Simulation summary

At the r2SCAN level, Ag2Ca3Ge4 [No. 12] shows a states at the Fermi level of 0.46 per eV per atom.
According to r2SCAN, PtIrCa4 [No. 15] has a states at the Fermi level of 0.41 per eV per atom.
At the r2SCAN level, TaTi5C5 [No. 12] shows a states at the Fermi level of 0.34 per eV per atom.
At the r2SCAN level, AuYLaSi3 [No. 69] shows a states at the Fermi level of 0.31 per eV per atom.
At the r2SCAN level, Rh2La2AsPO2 [No. 99] shows a states at the Fermi level of 0.36 per eV per atom.
At the r2SCAN level, Ga4Ni2HfSc [No. 38] shows a states at the Fermi level of 0.23 per eV per atom.
At the r2SCAN level, ZnCuLaSi2 [No. 119] shows a states at the Fermi level of 0.22 per eV per atom.
At the r2SCAN level, V-phase Ni4Nb4Si7 shows a states at the Fermi level of 0.43 per eV per atom.
At the r2SCAN level, PdMg3Y3Si2 [No. 189] shows a states at the Fermi level of 0.32 per eV per atom.
At the r2SCAN level, Ga9Fe4La11 [No. 65] shows a states at the Fermi level of 0.75 per eV per atom.
According to r2SCAN, Pt3VLa2Si4 [No. 115] has a states at the Fermi level of 0.22 per eV per atom.
According to r2SCAN, Sn4Cu3IrSr2 [No. 115] has a states at the Fermi level of 0.46 per eV per atom.
At the r²SCAN+rVV10 level, Sr3P [No. 62] shows a states at the Fermi level of 0.13 per eV per atom.
According to r2SCAN, GaAgV4C2 [No. 187] has a states at the Fermi level of 0.50 per eV per atom.
At the r2SCAN level, Pu2AsS [No. 166] shows a states at the Fermi level of 1.69 per eV per atom.
At the r2SCAN level, Ga3Hf [No. 139] shows a states at the Fermi level of 0.23 per eV per atom.
At the r2SCAN level, Sn6Mn6Ti [No. 191] shows a states at the Fermi level of 0.85 per eV per atom.
At the r2SCAN level, CrPtO4 [No. 109] shows a states at the Fermi level of 0.31 per eV per atom.
At the r2SCAN level, Cu4Mg8Y [No. 139] shows a states at the Fermi level of 0.49 per eV per atom.
At the r2SCAN level, Ag2Pd8Ni [No. 12] shows a states at the Fermi level of 0.83 per eV per atom.
At the r2SCAN level, SrGa2 [Imma] shows a states at the Fermi level of 0.16 per eV per atom.
At the r2SCAN level, Zn2Rh5Hf [No. 139] shows a states at the Fermi level of 0.45 per eV per atom.
According to r2SCAN, AgY6Se5 [No. 12] has a states at the Fermi level of 0.39 per eV per atom.
According to r²SCAN+rVV10, Ta4BTe8 [Pbam] has a states at the Fermi level of 0.25 per eV per atom.
According to r2SCAN, AlV4SiC2 [No. 187] has a states at the Fermi level of 0.45 per eV per atom.
According to r2SCAN, Mg2InSn2 [Cmmm] has a states at the Fermi level of 0.39 per eV per atom.
At the r2SCAN level, Sc2C [R-3m] shows a states at the Fermi level of 0.54 per eV per atom.
At the r2SCAN level, Rh6Fe5Mn [No. 65] shows a states at the Fermi level of 0.56 per eV per atom.
At the r2SCAN level, AuAgCaSr [No. 38] shows a states at the Fermi level of 0.61 per eV per atom.
According to r2SCAN, SnLa2 [No. 139] has a states at the Fermi level of 0.45 per eV per atom.
At the r2SCAN level, Ga3Zn4AuSr2 [No. 115] shows a states at the Fermi level of 0.48 per eV per atom.
At the r2SCAN level, Sr2Mg3Au2 [C2/m] shows a states at the Fermi level of 0.46 per eV per atom.